crystal	space group	functional	result
C₁₆H₂₀AuN₄NaO₄S₆	P-1	r²SCAN+rVV10 shifted to the HSE06 gap	long-wavelength limit of the optical refractive index n∞ 2.08; ε∞ 4.32; index of refraction at 589 nm 2.73; birefringence in the long-wavelength limit 0.931; birefringence value (Δn) at λ = 589 nm 2.244; direct-transition absorption onset at α = 1 × 10⁴ cm⁻¹ 2.17 eV
Sr₃Pt₄Ge₄	Immm	r2SCAN	DOS(EF) 0.39 per eV per atom